Calculated properties

hexagonal Hf1 O3 V1 (P6$_3$/mmc, #194) by r2SCAN+U => cell volume V 125.1 Å³, number of formula units Z 2
trigonal Ag1 F6 Tl1 Zr1 (P312, #149) by r2SCAN => cell volume V (Z = 1) 176.2 Å³